crystal; space group; method; remark; result; observed
Ta2Nb2GeSi; No. 99; PBEsol+DMFT; -; electronic heat capacity coefficient γ 7.380 mJ/(mol K²); -
Sc4MoIr3; No. 139; PBEsol+DMFT; -; electronic heat capacity coefficient γ 25.144 mJ/(mol K²); -
BaRh2Sn; R-3m; PBEsol+DMFT; -; electronic heat capacity coefficient γ 8.152 mJ/(mol K²); -
AlSiS3; P-31m; r²SCAN+rVV10; -; "isochoric heat capacity (50 K) 13.0 J/(mol K); isochoric heat capacity (100 K) 45.5 J/(mol K); isochoric heat capacity (200 K) 87.0 J/(mol K); isochoric heat capacity (298 K) 104.0 J/(mol K); isochoric heat capacity (600 K) 118.5 J/(mol K); isochoric heat capacity (1000 K) 122.5 J/(mol K)"; -
D022 titanium trialuminide (TiAl3); -; PBEsol+DMFT; -; electronic heat capacity coefficient γ 4.452 mJ/(mol K²); -
LaNiAl; C2/m; PBEsol+DMFT; -; electronic heat capacity coefficient γ 3.399 mJ/(mol K²); LaNiAl (phase not stated): Sommerfeld coefficient 1.899 mJ/(mol K²) (heat capacity)
ZrTa4Mo; No. 38; PBEsol+DMFT; -; electronic heat capacity coefficient γ 20.448 mJ/(mol K²); -
glassy Ta2O5–SiO2–HfO2 (35.1 mol% Ta2O5, 37.8 mol% SiO2, 27 mol% HfO2); -; r²SCAN+rVV10; a learned potential made the glass; "vibrational entropy at 300 K 2.27 k_B per atom; zero-point energy 79.6 meV/atom"; -
a-Zr55Zn40Co5; -; r2SCAN; a learned potential made the glass; "vibrational entropy at 300 K 4.53 k_B per atom; zero-point energy 26.2 meV/atom"; -
Zr5ZnSb2; No. 140; r²SCAN, harmonic; -; "ratio of the lowest phonon gap's upper edge to its lower (1 if there is no gap) by r2SCAN 1; zero-point energy by r2SCAN 27.6 meV per atom; vibrational entropy at 298 K by r2SCAN 282.4 J/(mol K)"; -
glassy C42H29Si29 (density 2.321 g/cm³); -; r²SCAN+rVV10; a learned potential made the glass; "vibrational entropy at 300 K 0.950 k_B per atom; zero-point energy 163 meV/atom"; -
La2Mg2Te5; P-4m2; PET-MAD, harmonic, on a structure that the potential relaxed and DFT didn't; -; "ratio of the lowest phonon gap's upper edge to its lower (1 if there is no gap) by a learned potential 1.53; zero-point energy by a learned potential 22.6 meV per atom; vibrational entropy at 298 K by a learned potential 390.6 J/(mol K)"; -
amorphous Ge13Se87; -; r²SCAN+rVV10; a learned potential made the glass; "vibrational entropy at 300 K 5.17 k_B per atom; zero-point energy 26.1 meV/atom"; -
La4Ce3YN8; R-3m; r2SCAN; -; "energy above hull 13 meV/atom; cohesive energy 6.02 eV/atom; states at Fermi level 0.53 per eV per atom; unenhanced Sommerfeld coefficient 20.0 mJ/(mol K²); density 7.15 g/cm³"; -
La2CuGe2; No. 12; r2SCAN; -; "energy above hull 46 meV/atom; cohesive energy 4.69 eV/atom; states at Fermi level 0.23 per eV per atom; unenhanced Sommerfeld coefficient 2.70 mJ/(mol K²); density 6.76 g/cm³"; -
Hf3NbGa2; Cmmm; r2SCAN; -; "energy above hull 79 meV/atom; cohesive energy 5.59 eV/atom; states at Fermi level 0.69 per eV per atom; unenhanced Sommerfeld coefficient 9.78 mJ/(mol K²); density 11.35 g/cm³; formation energy with spin-orbit coupling -0.396 eV/atom"; -